1. In4Te3S [#42]: DFT (LDA) unit-cell volume 896.1 Å³, number of atoms in the cell 32, volume per atom 28.00 Å³
2. Ca5Mg [#123]: HSEsol unit cell volume 233.0 Å³, number of atoms in the cell 6
3. cubic perovskite cesium calcium fluoride: DFT (r2SCAN) unit cell volume (5 atoms) 92.10 Å³
4. Hf3ZrC4 [#65]: DFT (r2SCAN) volume of the unit cell 202.1 Å³, number of atoms in the cell 16, volume per atom 12.63 Å³
5. N3S3F3 [R-3]: HSE06+D3 volume of the unit cell (hexagonal axes, Z = 6) 835.4 Å³
6. Gd3In3Si [#44]: DFT-PBEsol conventional cell volume 353.6 Å³, number of formula units Z 2
7. ferroelectric lithium tantalate: DFT-PBEsol conventional cell volume (hexagonal axes) 315.1 Å³, number of formula units Z 6, volume per atom 10.50 Å³
8. copper(II) bromide [#12]: r2SCAN+rVV10 volume of the conventional unit cell (6 atoms) 150.4 Å³
9. Gd2IrO5 [#71]: DFT (r2SCAN) unit cell volume 250.4 Å³, number of atoms in the cell 16, volume per atom 15.65 Å³
10. Ba2TiSe4 [#11]: r2SCAN+rVV10 unit cell volume (Z = 2) 433.9 Å³
11. WMo8 [#139]: DFT-PBEsol conventional cell volume (Z = 2) 276.7 Å³
12. Cu2BeSiTe4 [I-42m]: DFT (r2SCAN) unit cell volume (Z = 2) 401.8 Å³, volume per atom 25.11 Å³